## MgRh3Ge7 in R-3c, no. 167
DFT (r2SCAN) results
unit cell volume (hexagonal axes, Z = 6): 1089 Å³
volume per atom: 16.50 Å³

## CaHfS3 in P3m1
PET-MAD-S 1.6 (machine-learned potential) results
remark: doubtful: it relaxed to a cell whose proportions differ from the given one's by over 8%
unit cell volume (Z = 1): 110.0 Å³

## Mo6InSi in P4/mmm
PET-OMAD-S (machine-learned potential) results
unit cell volume: 123.3 Å³
number of atoms in the cell: 8

## Mg6IrRh2 in P-3m1
LAK results
unit cell volume: 151.5 Å³
number of atoms in the cell: 9

## Pd4Cd3Al in I4/mmm, no. 139
DFT (PBEsol) results
unit cell volume (Z = 2): 254.6 Å³

## CaFeMoO4 in Pmc21, no. 26
r2SCAN+U results
unit cell volume: 316.7 Å³
number of atoms in the cell: 28
volume per atom: 11.31 Å³

## ordered Sr0.5Ca0.5F2 in P4/mmm, no. 123
PET-MAD-S 1.6 (machine-learned potential) results
unit cell volume: 89.09 Å³
number of atoms in the cell: 6

## Zr3RhAl3Sn2 in P-62m, no. 189
r2SCAN+D3(BJ) results
unit cell volume: 171.5 Å³
number of atoms in the cell: 9